Compound & Symmetry & Functional & Remark & Result \\
\hline
Ag2CdO4 & I41/amd, no. 141 & r²SCAN + spin-orbit coupling & The undoped crystal's own electrons and holes change the coefficient by 10 μV/K or more up to 10¹⁸ per cm³ at 600 K and up to 10²⁰ at 900 K, and the second set's often at heavier doping and lower temperature too. Those values, of which some even have their sign reversed, hang on the gap, and on giving electrons and holes the same relaxation time. r2SCAN usually makes a gap too narrow. HSE06 gives these bands a gap of 1.99 eV & S (undoped, 600 K) -264 uV/K; S (undoped, 900 K) -204 uV/K \\
Bi2CaSrZn & Cmc21, no. 36 & HSE06 + spin-orbit coupling & - & S_a (undoped, 300 K) -55 uV/K; S_a (undoped, 600 K) -77 uV/K; S_a (undoped, 900 K) -87 uV/K; undoped thermopower at room temperature with ∇T along b 27 uV/K; undoped thermopower at 600 K with ∇T along b 52 uV/K; undoped thermopower at 900 K with ∇T along b 70 uV/K \\
Al5Mo & P6322, no. 182 & HSE06 + spin-orbit coupling & - & S_a (undoped, 600 K) 8 uV/K; S_a (undoped, 900 K) 10 uV/K; Seebeck coefficient S_c of the undoped material at room temperature -1 uV/K; Seebeck coefficient S_c of the undoped material at 600 K -3 uV/K \\
K4P2Zn & R-3m, no. 166 & r²SCAN + spin-orbit coupling & The undoped crystal's own electrons and holes change the coefficient by 10 μV/K or more up to 10¹⁸ per cm³ at 900 K, and the second set's often at heavier doping and lower temperature too. Those values hang on the gap, and on giving electrons and holes the same relaxation time. r2SCAN usually makes a gap too narrow. HSE06 gives these bands a gap of 1.69 eV & S_a (undoped, 900 K) -652 uV/K; Seebeck coefficient S_c of the undoped material at 900 K -758 uV/K \\